First-principles data

At the DFT (r2SCAN) level, Fe3Ga3Ge4 (iron gallium germanide) in #229 shows a shear modulus of 60 GPa and a Young's modulus of 149 GPa.